Crystal & Symmetry & Theory & Result \\
\hline
BaZnMoF7 & P21/c & r²SCAN+U & formation energy relative to the convex hull 0.0 meV per atom; mass density 5.16 g/cc \\
ZnCoON & P4/nmm, #129 & DFT (r2SCAN) & formation energy relative to the convex hull 366 meV per atom; cohesive energy 3.91 eV/atom; mass density 5.41 g/cc \\
Ag₃GeP₇ & P2₁/m, #11 & DFT (r2SCAN) & formation energy relative to the convex hull 0.0 meV per atom; cohesive energy 3.35 eV/atom; mass density 4.82 g/cc \\
NaLi₂US₄ & I-4m2, #119 & DFT (r2SCAN) & formation energy relative to the convex hull 42 meV per atom; cohesive energy 4.24 eV/atom; mass density 4.19 g/cc; ΔHf (incl. SOC) -1.563 eV/atom \\
Cs₂SiCl₆ & Fm-3m, #225 & r²SCAN+rVV10 & formation energy relative to the convex hull 0.0 meV per atom; cohesive energy 3.47 eV/atom; mass density 3.28 g/cc \\
Li3Sc3ZrS8 & R-3m & DFT (r2SCAN) & formation energy relative to the convex hull 5 meV per atom; cohesive energy 5.05 eV/atom; mass density 2.90 g/cc \\
RbLiZnS₂ & I-4m2, #119 & DFT (r2SCAN) & formation energy relative to the convex hull 0.0 meV per atom; cohesive energy 3.27 eV/atom; mass density 3.41 g/cc \\
Ce₂FeO₂S₂ & C2/m, #12 & DFT (r2SCAN) & formation energy relative to the convex hull 83 meV per atom; cohesive energy 5.97 eV/atom; mass density 5.70 g/cc \\
Nb2O2F3 & C2/c & DFT (r2SCAN) & formation energy relative to the convex hull 0.0 meV per atom; cohesive energy 6.06 eV/atom; mass density 5.05 g/cc \\
Y₂SCl₄ & C2/c, #15 & DFT (r2SCAN) & formation energy relative to the convex hull 11 meV per atom; cohesive energy 4.91 eV/atom; mass density 3.57 g/cc \\
Ag2ZnSeBr2 & Cmc21 & r²SCAN+rVV10 & formation energy relative to the convex hull 65 meV per atom; cohesive energy 2.78 eV/atom; mass density 5.43 g/cc \\
Ca₁₂Co₇ScO₂₄ & C2, #5 & r²SCAN+U & formation energy relative to the convex hull 36 meV per atom; mass density 4.43 g/cc \\